Simulation summary

Ni3P in I-4 (at 300 K) was studied in r2SCAN meta-GGA, where its 100 × F_cubic/F_harmonic at classical thermal displacements equals 20, its percent of heat-carrying phonon scattering due to four-phonon processes equals 6 and its percentage of κ_lat carried by phonon coherences equals 12. rhombohedral Bi2GeSe4 in R3m (at 300 K) was studied in r2SCAN+rVV10, where its 100 × F_cubic/F_harmonic at classical thermal displacements equals 20, its percent of heat-carrying phonon scattering due to four-phonon processes equals 7 and its percentage of κ_lat carried by phonon coherences equals 9. Within r2SCAN+U, cubic Sr2CrVO6 in Fm-3m (at 300 K) is found to have a 100 × F_cubic/F_harmonic at classical thermal displacements of 15, a percent of heat-carrying phonon scattering due to four-phonon processes of 13 and a percentage of κ_lat carried by phonon coherences of 6. Within r2SCAN+U, CoSnTeO6 in P-31c (at 300 K) is found to have a 100 × F_cubic/F_harmonic at classical thermal displacements of 12, a percent of heat-carrying phonon scattering due to four-phonon processes of 6 and a percentage of κ_lat carried by phonon coherences of 3. Within r2SCAN meta-GGA, Ga8BiAs7 in F-43m (at 300 K) is found to have a 100 × F_cubic/F_harmonic at classical thermal displacements of 16 and a percent of heat-carrying phonon scattering due to four-phonon processes of 9. Within r2SCAN meta-GGA, cubic CaCu3Ga2Ta2O12 in Pn-3 (at 300 K) is found to have a 100 × F_cubic/F_harmonic at classical thermal displacements of 15, a percent of heat-carrying phonon scattering due to four-phonon processes of 4 and a percentage of κ_lat carried by phonon coherences of 10. monoclinic Sc2Ti2O7 in C2/m (at 300 K) was studied in r2SCAN meta-GGA, where its 100 × F_cubic/F_harmonic at classical thermal displacements equals 15, its percent of heat-carrying phonon scattering due to four-phonon processes equals 13 and its percentage of κ_lat carried by phonon coherences equals 8. Within r2SCAN+U, orthorhombic Sr4Mn3O10 in Cmce (at 600 K) is found to have a 100 × F_cubic/F_harmonic at classical thermal displacements of 20, a percent of heat-carrying phonon scattering due to four-phonon processes of 22 and a percentage of κ_lat carried by phonon coherences of 50. ZnMnCr4Se8 in F-43m (at 600 K) was studied in r2SCAN meta-GGA, where its 100 × F_cubic/F_harmonic at classical thermal displacements equals 24, its percent of heat-carrying phonon scattering due to four-phonon processes equals 9 and its percentage of κ_lat carried by phonon coherences equals 5. Within r2SCAN meta-GGA, rhombohedral BiCd2SbO6 in R3 (at 300 K) is found to have a 100 × F_cubic/F_harmonic at classical thermal displacements of 16, a percent of heat-carrying phonon scattering due to four-phonon processes of 9 and a percentage of κ_lat carried by phonon coherences of 15. tetragonal Sr3Cr2O6 in I4/mmm (at 300 K) was studied in r2SCAN+U, where its 100 × F_cubic/F_harmonic at classical thermal displacements equals 16, its percent of heat-carrying phonon scattering due to four-phonon processes equals 11 and its percentage of κ_lat carried by phonon coherences equals 6. rhombohedral Na3MoO3F3 in R3 (at 300 K) was studied in r2SCAN meta-GGA, where its 100 × F_cubic/F_harmonic at classical thermal displacements equals 18, its percent of heat-carrying phonon scattering due to four-phonon processes equals 11 and its percentage of κ_lat carried by phonon coherences equals 16. Within r2SCAN+U, monoclinic Sr2MnSn2O8 in C2/m (at 600 K) is found to have a 100 × F_cubic/F_harmonic at classical thermal displacements of 21, a percent of heat-carrying phonon scattering due to four-phonon processes of 7 and a percentage of κ_lat carried by phonon coherences of 8. cubic palladium diphosphide (PdP2) in Pa-3 (at 600 K) was studied in r2SCAN meta-GGA, where its 100 × F_cubic/F_harmonic at classical thermal displacements equals 17, its percent of heat-carrying phonon scattering due to four-phonon processes equals 5 and its percentage of κ_lat carried by phonon coherences equals 1. Within r2SCAN meta-GGA, rhombohedral Sr3MoO6 in R-3 (at 300 K) is found to have a 100 × F_cubic/F_harmonic at classical thermal displacements of 16, a percent of heat-carrying phonon scattering due to four-phonon processes of 4 and a percentage of κ_lat carried by phonon coherences of 7. monoclinic Ti(SeO3)2 in P21/c (at 300 K) was studied in r2SCAN meta-GGA, where its 100 × F_cubic/F_harmonic at classical thermal displacements equals 15, its percent of heat-carrying phonon scattering due to four-phonon processes equals 31 and its percentage of κ_lat carried by phonon coherences equals 37. Within r2SCAN meta-GGA, olivine-type NaHoGeO4 (at 300 K) is found to have a 100 × F_cubic/F_harmonic at classical thermal displacements of 16, a percent of heat-carrying phonon scattering due to four-phonon processes of 5 and a percentage of κ_lat carried by phonon coherences of 6. Within r2SCAN meta-GGA, Ti2Ru3As2 in R3m (at 600 K) is found to have a 100 × F_cubic/F_harmonic at classical thermal displacements of 19, a percent of heat-carrying phonon scattering due to four-phonon processes of 10 and a percentage of κ_lat carried by phonon coherences of 4. BaSbF5 in Pbcm (at 300 K) was studied in r2SCAN meta-GGA, where its 100 × F_cubic/F_harmonic at classical thermal displacements equals 21, its percent of heat-carrying phonon scattering due to four-phonon processes equals 18 and its percentage of κ_lat carried by phonon coherences equals 37. cubic Ba2LuSbO6 in Fm-3m (at 600 K) was studied in r2SCAN meta-GGA, where its 100 × F_cubic/F_harmonic at classical thermal displacements equals 20, its percent of heat-carrying phonon scattering due to four-phonon processes equals 25 and its percentage of κ_lat carried by phonon coherences equals 15. monoclinic Al(SeO4)F in C2/c (at 300 K) was studied in r2SCAN meta-GGA, where its 100 × F_cubic/F_harmonic at classical thermal displacements equals 14, its percent of heat-carrying phonon scattering due to four-phonon processes equals 19 and its percentage of κ_lat carried by phonon coherences equals 6. Within r2SCAN+rVV10, CoTaTe2 in P3m1 (at 600 K) is found to have a 100 × F_cubic/F_harmonic at classical thermal displacements of 22, a percent of heat-carrying phonon scattering due to four-phonon processes of 6 and a percentage of κ_lat carried by phonon coherences of 1. orthorhombic Mn2O3F in Amm2 (at 600 K) was studied in r2SCAN+U, where its 100 × F_cubic/F_harmonic at classical thermal displacements equals 21, its percent of heat-carrying phonon scattering due to four-phonon processes equals 14 and its percentage of κ_lat carried by phonon coherences equals 4. hexagonal Ca6VN5 in P63/mcm (at 300 K) was studied in r2SCAN meta-GGA, where its 100 × F_cubic/F_harmonic at classical thermal displacements equals 16, its percent of heat-carrying phonon scattering due to four-phonon processes equals 20 and its percentage of κ_lat carried by phonon coherences equals 14. Within r2SCAN+rVV10, CsDyS2 in P63/mmc (at 300 K) is found to have a 100 × F_cubic/F_harmonic at classical thermal displacements of 19, a percent of heat-carrying phonon scattering due to four-phonon processes of 10 and a percentage of κ_lat carried by phonon coherences of 2. Within r2SCAN meta-GGA, triclinic Ca2MoN3 in P-1 (at 300 K) is found to have a 100 × F_cubic/F_harmonic at classical thermal displacements of 14, a percent of heat-carrying phonon scattering due to four-phonon processes of 11 and a percentage of κ_lat carried by phonon coherences of 12. cubic gold(I) sulfide (Au2S) in Pn-3m (at 300 K) was studied in r2SCAN meta-GGA, where its 100 × F_cubic/F_harmonic at classical thermal displacements equals 20, its percent of heat-carrying phonon scattering due to four-phonon processes equals 37 and its percentage of κ_lat carried by phonon coherences equals 10. trigonal Ba3SeS2 in P-3m1 (at 300 K) was studied in r2SCAN+rVV10, where its 100 × F_cubic/F_harmonic at classical thermal displacements equals 20, its percent of heat-carrying phonon scattering due to four-phonon processes equals 8 and its percentage of κ_lat carried by phonon coherences equals 2. Within r2SCAN meta-GGA, scheelite-type potassium pertechnetate (at 300 K) is found to have a 100 × F_cubic/F_harmonic at classical thermal displacements of 14 and a percent of heat-carrying phonon scattering due to four-phonon processes of 25. Within r2SCAN meta-GGA, β-Si3N4 in P63/m (at 600 K) is found to have a 100 × F_cubic/F_harmonic at classical thermal displacements of 15, a percent of heat-carrying phonon scattering due to four-phonon processes of 5 and a percentage of κ_lat carried by phonon coherences of 1. Within r2SCAN meta-GGA, cubic ReTeS in F-43m (at 600 K) is found to have a 100 × F_cubic/F_harmonic at classical thermal displacements of 18, a percent of heat-carrying phonon scattering due to four-phonon processes of 4 and a percentage of κ_lat carried by phonon coherences of 1. trigonal FeInF6 in P-31c (at 300 K) was studied in r2SCAN+U, where its 100 × F_cubic/F_harmonic at classical thermal displacements equals 20, its percent of heat-carrying phonon scattering due to four-phonon processes equals 12 and its percentage of κ_lat carried by phonon coherences equals 10.